According to AFQMC on cohesion (against r2SCAN), layered antiperovskite Br3Li7O2 has a change in cohesive energy on going from DFT to auxiliary-field QMC of 0.11 eV/atom.